Calculated properties

r2SCAN+rVV10 gives C8H16Cl2N2OPtS (space group No. 2) a hole eff. mass (9° from a) of 4.7 m_0 and a hole eff. mass (8° from [01−1]) of 16 m_0. r²SCAN predicts that Li2Cu2TiS4 (space group No. 121) has a S-site V_zz of 4.26 ×10²¹ V/m², an EFG asymmetry (S) of 0.61, an abs(C_Q) for S of 7.15 MHz and a highest nuclear quadrupole resonance frequency of sulfur of 3.79 MHz. GGA-PBEsol predicts that PdPb (space group No. 62) (constrained to the PdSn lattice) has a computed electronic band gap of 0.00 eV. HISS gives Zr2FeNi9 (space group P4/mmm) an electronic DOS in a window of about ±0.4 eV centered on the Fermi energy of 0.211 states/eV per atom, a spin polarization near the Fermi level of -4.27 % and a largest on-site spin moment of 3.639 Bohr magnetons. r²SCAN gives ScGaTeO6 (space group No. 163) a minimum Te–O interatomic distance of 1.92 angstrom, a minimum Ga–O interatomic distance of 1.98 angstrom and a minimum Sc–O interatomic distance of 2.15 angstrom. r²SCAN gives SrCa2Zn6 (space group No. 191) a PDOS(E_F) of strontium 4d orbitals per eV per atom of Sr of 0.93, a PDOS(E_F) of calcium 3d orbitals per eV per atom of Ca of 0.69 and a PDOS(E_F) of zinc 3d orbitals per eV per atom of Zn of 0.006. r²SCAN gives RbAg3Te2 (space group No. 2) (NSP calculation) an E_form of -0.47 eV/atom. r2SCAN+rVV10 gives C6H11N3O6 (space group No. 2) a N 2p orbital occupancy per atom of 2.6 and a centroid of the occupied N 2p PDOS (E_VBM = 0) of -6.43 eV.